First-principles data

| compound | space group | case | method | remark | result | measured |
|---|---|---|---|---|---|---|
| amorphous TaCuTi (atomic ratio Ta:Cu:Ti = 79:15:6) | - | - | r²SCAN | a learned potential made the glass; some cells are partly ordered | phonon entropy at 300 K 4.74 k_B per atom; E_ZPE 24.7 meV per atom | - |
| CrNb2S6 | C2/m, No. 12 | - | r²SCAN+rVV10 | - | energy above hull (E_hull) 52 meV per atom; cohesive energy (E_coh) 5.05 eV atom⁻¹; electronic density of states at the Fermi level N(E_F) 0.29 per eV per atom; γ_bare 6.21 mJ/(mol K²); mass density 4.01 g/cm3 | - |
| CLaMn2Si2Y | Cm, No. 8 | - | r²SCAN | - | energy above hull (E_hull) 25 meV per atom; cohesive energy (E_coh) 5.08 eV atom⁻¹; electronic density of states at the Fermi level N(E_F) 0.21 per eV per atom; γ_bare 3.50 mJ/(mol K²); mass density 5.44 g/cm3 | - |
| B3Br3H3N3 | Pnma, No. 62 | - | r²SCAN+rVV10 | - | Cv (T = 50 K) 59 J/(mol K); Cv (T = 100 K) 89 J/(mol K); Cv (T = 200 K) 127 J/(mol K); Cv (T = 298 K) 158 J/(mol K); Cv (T = 600 K) 221 J/(mol K); Cv (T = 1000 K) 254 J/(mol K) | - |
| AgPRu | F-43m, No. 216 | - | PBEsol+DMFT | - | electronic specific heat coefficient 4.260 mJ/(mol K²) | - |
| Ag2Fe2O5Se2Sr3 | I4/mmm, No. 139 | - | r²SCAN | - | Cv (T = 50 K) 95 J/(mol K); Cv (T = 100 K) 190 J/(mol K); Cv (T = 200 K) 277 J/(mol K); Cv (T = 298 K) 309 J/(mol K); Cv (T = 600 K) 337 J/(mol K); Cv (T = 1000 K) 344 J/(mol K) | - |
| NiAlCr4S8 | F-43m | - | r²SCAN | - | vib. entropy (50 K) 14 J/(mol K); vib. entropy (100 K) 71 J/(mol K); vib. entropy (200 K) 210 J/(mol K); vib. entropy (298 K) 322 J/(mol K); vib. entropy (600 K) 549 J/(mol K); vib. entropy (1000 K) 722 J/(mol K) | - |
| S2Se6Sn3V | P3m1, No. 156 | - | PBEsol+DMFT | - | electronic specific heat coefficient 84.47 mJ/(mol K²) | - |
| Al3N4Ti | I4/mmm, No. 139 | - | PBEsol+DMFT | - | electronic specific heat coefficient 9.888 mJ/(mol K²) | - |
| RhSc2Si2 | C2/m, No. 12 | - | r²SCAN | - | energy above hull (E_hull) 18 meV per atom; cohesive energy (E_coh) 5.61 eV atom⁻¹; electronic density of states at the Fermi level N(E_F) 0.50 per eV per atom; γ_bare 5.90 mJ/(mol K²); mass density 4.86 g/cm3 | - |
| BiNiZr2 | P21/m, No. 11 | - | r²SCAN | - | energy above hull (E_hull) 81 meV per atom; cohesive energy (E_coh) 4.99 eV atom⁻¹; electronic density of states at the Fermi level N(E_F) 0.66 per eV per atom; γ_bare 6.28 mJ/(mol K²); mass density 8.96 g/cm3; spin-orbit-corrected formation energy per atom -0.388 eV atom⁻¹ | - |
| B2Fe3Ni | Fmm2, No. 42 | - | PBEsol+DMFT | - | electronic specific heat coefficient 96.36 mJ/(mol K²) | - |
| Cu2La4Sn5 | C2/m, No. 12 | - | r²SCAN | - | energy above hull (E_hull) 5 meV per atom; cohesive energy (E_coh) 4.37 eV atom⁻¹; electronic density of states at the Fermi level N(E_F) 0.36 per eV per atom; γ_bare 9.2 mJ/(mol K²); mass density 7.14 g/cm3; spin-orbit-corrected formation energy per atom -0.748 eV atom⁻¹ | - |
| Cu2GaRh | F-43m, No. 216 | - | r²SCAN | - | energy above hull (E_hull) 97 meV per atom; cohesive energy (E_coh) 4.28 eV atom⁻¹; electronic density of states at the Fermi level N(E_F) 0.44 per eV per atom; γ_bare 4.20 mJ/(mol K²); mass density 9.82 g/cm3 | - |
| As2SrZn2 | P-3m1, No. 164 | - | PET-OMAD-S (machine-learned potential) | - | min. optical phonon freq. at Γ (imag. as negative) 68.67 1/cm; mean linear expansion coefficient α at 300 K 15.71 ppm/K; linear thermal expansivity normal to the c-axis at 300 K 14.64 ppm/K; linear thermal expansion coefficient parallel to the c axis at 300 K 17.85 ppm/K; Gruneisen gamma at 300 K 1.487; C_p at 300 K 122.35 J/(mol K) | - |
| WC-type NNb | P-6m2, No. 187 | - | r²SCAN | - | vib. entropy (50 K) 0.4 J/(mol K); vib. entropy (100 K) 3.6 J/(mol K); vib. entropy (200 K) 15.8 J/(mol K); vib. entropy (298 K) 28.4 J/(mol K); vib. entropy (600 K) 57.8 J/(mol K); vib. entropy (1000 K) 81.8 J/(mol K) | NNb (phase not stated): standard entropy 8.25 cal/(mol K) (298 K) |
| amorphous Ta61Co22Al9Si8 | - | - | r²SCAN | a learned potential made the glass; some cells are partly ordered | phonon entropy at 300 K 4.19 k_B per atom; E_ZPE 31.9 meV per atom | - |
| AgPd14Ti | P4/mmm, No. 123 | - | r²SCAN | - | energy above hull (E_hull) 21 meV per atom; cohesive energy (E_coh) 4.25 eV atom⁻¹; electronic density of states at the Fermi level N(E_F) 1.04 per eV per atom; γ_bare 39.4 mJ/(mol K²); mass density 11.37 g/cm3 | - |
| Mg4N12TeV6 | I-43m, No. 217 | - | first-order quasi-harmonic phonons in HSE06 (with r²SCAN's k-mesh correction) | - | coefficient of linear thermal expansion α_L at 300 K, averaged over directions (HSE06 hybrid functional) 3.2 ppm/K; mean α_L (HSE06, 300–1000 K) 4.7 ppm/K; thermodynamic Grüneisen parameter at 300 K calculated with the HSE06 hybrid functional 0.52; HSE06-calculated thermal pressure slope α_V·K_T at 300 K 0.99 MPa/K; Reuss bulk modulus B_R at 300 K (HSE06) 100.9 GPa; constant-pressure heat capacity C_p at 300 K (HSE06) 409 J/(mol K) | - |
| As2Si2Zr5 | Cmce, No. 64 | - | r²SCAN | - | energy above hull (E_hull) 0.0 meV per atom; cohesive energy (E_coh) 5.97 eV atom⁻¹; electronic density of states at the Fermi level N(E_F) 0.31 per eV per atom; γ_bare 6.66 mJ/(mol K²); mass density 6.40 g/cm3 | - |
| Al2GeLa6 | P-62m, No. 189 | - | r²SCAN | - | energy above hull (E_hull) 40 meV per atom; cohesive energy (E_coh) 4.28 eV atom⁻¹; electronic density of states at the Fermi level N(E_F) 0.71 per eV per atom; γ_bare 14.94 mJ/(mol K²); mass density 5.58 g/cm3 | - |
| Ba2BiHfO6 | I4/m, No. 87 | - | r²SCAN | - | energy above hull (E_hull) 63 meV per atom; cohesive energy (E_coh) 5.74 eV atom⁻¹; electronic density of states at the Fermi level N(E_F) 0.25 per eV per atom; γ_bare 5.9 mJ/(mol K²); mass density 8.07 g/cm3; spin-orbit-corrected formation energy per atom -2.710 eV atom⁻¹ | - |
| Y4InSnN2 | P-6m2 | - | r²SCAN | - | energy above hull (E_hull) 118 meV per atom; cohesive energy (E_coh) 5.22 eV atom⁻¹; electronic density of states at the Fermi level N(E_F) 0.43 per eV per atom; γ_bare 8.08 mJ/(mol K²); mass density 6.10 g/cm3; spin-orbit-corrected formation energy per atom -1.254 eV atom⁻¹ | - |
| S3Se3Sn2V | R3, No. 146 | +2.4% biaxial strain in the (0001) plane | PBEsol+DMFT | - | electronic specific heat coefficient 9.432 mJ/(mol K²) | - |
| Al6CoGa2 | Immm, No. 71 | - | PBEsol+DMFT | - | electronic specific heat coefficient 5.733 mJ/(mol K²) | - |
| MoRu | Pmma, No. 51 | - | PET-OMAD-S (machine-learned potential) | - | min. optical phonon freq. at Γ (imag. as negative) 119.3 1/cm; mean linear expansion coefficient α at 300 K 8.399 ppm/K; Gruneisen gamma at 300 K 2.630; C_p at 300 K 48.10 J/(mol K); third-law entropy at 298.15 K 64.64 J/(mol K) | - |
| In2Pd5Sn | I4/mmm, No. 139 | - | r²SCAN | - | energy above hull (E_hull) 68 meV per atom; cohesive energy (E_coh) 4.07 eV atom⁻¹; electronic density of states at the Fermi level N(E_F) 0.38 per eV per atom; γ_bare 7.20 mJ/(mol K²); mass density 10.87 g/cm3; spin-orbit-corrected formation energy per atom -0.492 eV atom⁻¹ | - |
| TiNbCN | P4/mmm | - | r²SCAN | - | min. optical phonon freq. at Γ (imag. as negative) 230.9 1/cm; mean linear expansion coefficient α at 300 K 6.488 ppm/K; linear thermal expansivity normal to the c-axis at 300 K 6.161 ppm/K; linear thermal expansion coefficient parallel to the c axis at 300 K 7.141 ppm/K; Gruneisen gamma at 300 K 1.956; C_p at 300 K 76.28 J/(mol K) | - |
| AgAlPtRh | F-43m, No. 216 | at 5 GPa | PBEsol+DMFT | - | electronic specific heat coefficient 5.280 mJ/(mol K²) | - |
| rock-salt MgS | - | - | PET-OMAD-S (machine-learned potential) | - | mean linear expansion coefficient α at 300 K 19.58 ppm/K; Gruneisen gamma at 300 K 1.958; C_p at 300 K 46.68 J/(mol K); third-law entropy at 298.15 K 51.00 J/(mol K) | linear thermal expansion coefficient 14.6 10⁻⁶/K (cubic), heat capacity 45.6 J/(mol K) (298 K), standard entropy 50.3 J/(mol K) (cubic, 298 K) |
| HfN4TiZr2 | Cmmm, No. 65 | - | PBEsol+DMFT | - | electronic specific heat coefficient 7.472 mJ/(mol K²) | - |
| MgMn2O7Sr3 | Pmm2, No. 25 | - | r²SCAN+U | - | energy above hull (E_hull) 65 meV per atom; electronic density of states at the Fermi level N(E_F) 0.05 per eV per atom; γ_bare 1.6 mJ/(mol K²); mass density 4.97 g/cm3 | - |